Calculated properties

We ran r2SCAN on Ga1 Mn1 Y1 [No. 74] and found that its unit-cell volume is 234.8 Å³, its number of atoms in the cell is 12 and its volume per atom is 19.57 Å³.